Computed values

compound; symmetry; system; theory; remark; result
In2Al; I4/mcm; -; r2SCAN; metallic, and in good metals electrons carry most of the heat; "electronic thermal conductivity by Wiedemann Franz at 300 K (PBEsol) 76 W/(m K); bulk over shear modulus 5.81; longitudinal sound speed 3.19 km/s; transverse sound speed 1.19 km/s; mean sound speed 1.35 km/s; Debye temperature 141 K; minimum lattice thermal conductivity 0.38 W/(m K)"
alpha-quartz silicon dioxide; -; nitrogen–carbon defect pair (N_O–C_O); r2SCAN; C_O–N_O(-3) may not be converged; binding energy (positive if they attract) (C_O(-2) + N_O(-1) → C_O–N_O(-3)) -1.23 eV
La3Ni2Rh2Si4; Immm; -; r2SCAN; -; "field gradient Vzz (Ni) 0.94 ×10²¹ V/m²; field gradient's asymmetry (Ni) 0.07; quadrupole coupling size (Ni) 3.69 MHz; highest NQR line (Ni) 1.85 MHz; field gradient Vzz (Rh) 13.9 ×10²¹ V/m²; field gradient's asymmetry (Rh) 0.18"
Zr10Ge7; P-31m; -; r2SCAN; -; "electrons per atom (filled shells, Zr 4d) 3.1; band centre from the Fermi level (filled shells, Zr 4d) -1.78 eV; electrons per atom (filled shells, Ge 4s) 1.3; band centre from the Fermi level (filled shells, Ge 4s) -8.70 eV; electrons per atom (filled shells, Ge 4p) 3.0; band centre from the Fermi level (filled shells, Ge 4p) -2.62 eV"
Cl6NaScTl2; P21/c; -; r2SCAN+rVV10; -; distance to the next valence band 0.00 eV
La2O9Tc2; P-1; -; HSE06; -; calculated band gap 1.01 eV
Fe4Ga8Sc; I4/mmm; double counting: fixed, kelvin: 600; PBEsol+DMFT at 600 K with a fixed double counting; -; magnetic ions' share of the states at the poorer edge of the gap by DMFT, taken as 0 if there is no gap or a wide band sets it 0.00 %
LaP3Sr3; P213; -; r2SCAN+rVV10; -; "rms displacement along one axis at 0 K (Sr) 0.044 Å; rms displacement along one axis at 0 K (La) 0.038 Å; rms displacement along one axis at 0 K (P) 0.055 Å"
C2/m In2Ge2O7(010) on P42/nmc HfO2(001); -; -; r2SCAN+rVV10 with HSE06 band edges; -; "valence offset (film less substrate) 0.151 eV; conduction offset (film less substrate) -2.28 eV"
Nb2Se3; P3m1; sheet, 1 layer; optB88-vdW; -; density of states within about 0.2 eV of the Fermi level 0.493 states/eV per atom
GaAsO4; C2221; -; HSE06+BSE; -; "binding energy of the lowest direct exciton 1.157 eV; refractive index at 589 nm with excitons 1.738"
AsGa4P2Sb; Pmm2; -; HISS; -; "shear modulus (Hill average) 53.35 GPa; Young's modulus (Hill average) 131.1 GPa; Poisson's ratio (Hill average) 0.229; Vickers hardness (empirical estimate) 8.056 GPa; longitudinal speed of sound in a polycrystal 5.531 km/s; transverse speed of sound in a polycrystal 3.280 km/s"
ZrTaN3; Pnma; W on Ta's site; a hydrogen-like model (on r2SCAN's band mass); a hydrogen-like estimate; "defect's donor level, below the conduction-band bottom 0.03 eV; defect's deepest level, from the nearer band edge 0.03 eV"
In18S36Sb5Tl; Pm; (20-1) face; r2SCAN; may be polar; surface energy 0.24 J/m2
AgBaP; P213; -; r2SCAN+rVV10; -; "shear modulus 16.7 GPa; Young's modulus 44.7 GPa; Poisson ratio 0.34; density 5.77 g/cm³; hydrostatic bulk modulus 46.3 GPa; universal anisotropy index 1.9"
Ga5Si; P-62m; -; r2SCAN; -; formation energy 0.28 eV/atom
alpha-hexaboron monoxide; -; (0001) face, outermost layer O, subsurface 3 B, from the bulk band edges; r2SCAN; -; surface electron affinity 3.45 eV
InS4Sc6; Cmcm; -; r2SCAN; -; "states at the Fermi level per eV per atom of its element (Sc 3d) 0.82; states at the Fermi level per eV per atom of its element (In 5s) 0.017; states at the Fermi level per eV per atom of its element (In 5p) 0.23; states at the Fermi level per eV per atom of its element (S 3p) 0.040"
AlCuNi6; P4/mmm; -; r2SCAN; -; formation energy -0.17 eV/atom
La6O12W; R-3; -; r2SCAN; -; "strongest Raman line 285 cm-1; strongest Raman line percent of area 17; strongest Raman line efficiency 150 ×10⁻⁹ per cm per sr; total Raman efficiency 920 ×10⁻⁹ per cm per sr; mean electronic permittivity 4.38"
Y8CuTe4Se3; R-3m; -; r2SCAN+rVV10; metallic, and in good metals electrons carry most of the heat; "bulk over shear modulus 1.80; longitudinal sound speed 4.43 km/s; transverse sound speed 2.50 km/s; mean sound speed 2.78 km/s; Debye temperature 278 K; minimum lattice thermal conductivity 0.59 W/(m K)"
AuBaSr3; Pm-3m; -; r2SCAN; -; "wavelength (dip in reflectance) 440 nm; reflectance (dip in reflectance) 47 %"
HfZrGe2O8; I-4m2; electrons; HSE06+SOC; -; "Seebeck coefficient at 300 K (doping 1e+18 per cm³) -414 μV/K; Seebeck coefficient at 300 K (doping 1e+19 per cm³) -222 μV/K; Seebeck coefficient at 300 K (doping 1e+20 per cm³) -74 μV/K; Seebeck coefficient at 300 K (doping 1e+21 per cm³) -41 μV/K"
Zn(0001)/Si2N2O(110) (sinoite type) interface; -; -; r2SCAN+rVV10 with HSE06 band edges; -; electron barrier 4.01 eV